Q: What does r2SCAN+rVV10 give for Si39Te61 glass (remark: a learned potential made the glass)?
A: The vibrational entropy at 300 K is 4.70 k_B per atom and the zero-point energy is 33.4 meV/atom.

Task: estimate the DFT-r2SCAN result for TiSiO4 (P2/c, no. 13).
Answer: lowest optical phonon at the zone centre (negative if imaginary) 191.6 cm⁻¹, mean linear thermal expansion coefficient at 300 K 4.775 10⁻⁶/K, mean Grüneisen parameter at 300 K 1.296, heat capacity at constant pressure at 300 K 97.92 J/(mol K) and entropy at 298.15 K 68.76 J/(mol K)

Q: What does DFT-r2SCAN give for bcc Nd (Im-3m, no. 229)?
A: The energy above hull is 112 meV/atom, the states at Fermi level is 1.52 per eV per atom, the unenhanced Sommerfeld coefficient is 3.59 mJ/(mol K²), the density is 6.68 g/cm³ and the net moment without 4f moments is 0.50 μB per formula unit.
When it is measured, the density is 6.8 g/cm³ (bcc). When Nd (dhcp, P63/mmc) is measured, the Sommerfeld coefficient is 58 mJ/(mol K²) (apparent low-temperature linear term, magnetically ordered state, heat capacity).

Q: What does PET-MAD, harmonic, at constant volume, on a structure that the potential relaxed and DFT didn't give for AuScGeO5 (Pmma, no. 51)?
A: The harmonic heat capacity at 298 K by a learned potential is 148.8 J/(mol K).